Crystal & Space group & System & Theory & Remark & Result & measured \\
\hline
MnFeCo4Ga2 & R-3m & R-3m order with 50% unlike pairs & BEEF-vdW & - & density of states N(E) averaged over approximately EF ± 0.4 eV 0.611 states/eV per atom; spin polarization ratio near the Fermi energy 12.77 %; highest spin moment of any atom 3.084 μ_B & - \\
Sr2Pt4Ga3Bi & P-4m2 & - & r²SCAN & - & mean Bader atomic volume of strontium 18.3 Å3; mean Bader atomic volume of platinum 26.3 Å3; mean Bader atomic volume of gallium 15.3 Å3; mean Bader atomic volume of bismuth 23.9 Å3 & - \\
Ruddlesden-Popper ZrBa2O4 & I4/mmm & 3d core orbital of zirconium, reference: zirconium, in space group 194 & r²SCAN & - & binding energy with respect to the top of the valence band 179.12 eV; XPS chemical shift 0.32 eV; ΔBE (initial-state contribution) -1.91 eV; final-state contribution to the core-level shift 2.23 eV & - \\
EuHF10B2 & P2_1/m & - & r²SCAN & - & effective DOS Nv (T = 300 K) 6.8e+20 cm⁻³; energy offset ΔE to the next same-spin valence band 0.03 eV; absolute VBM↑–VBM↓ separation 0.78 eV & - \\
ZnIrRh14 & Amm2 & - & r²SCAN & - & number of electrons in occupied 4d states per Rh atom 8.2; centroid of the occupied Rh 4d PDOS (EF = 0) -3.08 eV; number of electrons in occupied 5d states per Ir atom 7.9; centroid of the occupied Ir 5d PDOS (EF = 0) -3.46 eV; number of electrons in occupied 3d states per Zn atom 10; centroid of the occupied Zn 3d PDOS (EF = 0) -7.13 eV & - \\
α-Sm2S3 & Pnma & - & r²SCAN & - & calculated density 5.75 g/cm³; energy above the convex hull of competing phases -45 meV/atom & density 5.87 g/cm³ (type A) \\
Zn2BrCl3 & Pmm2 & - & r²SCAN+rVV10 & - & in-plane conduction-band effective mass 0.35 m_e; me* (DOS) 0.36 m_e; CB effective density of states at 300 K 5.5e+18 cm⁻³; ΔE to next CB 1.17 eV; effective mass (holes) 1.4 m_e; hole effective mass parallel to the layers 0.96 m_e & - \\
La2NiSn & Pnma & - & r²SCAN & doubtful: it includes the strain energy of another functional's geometry & formation energy per atom -0.67 eV atom⁻¹ & - \\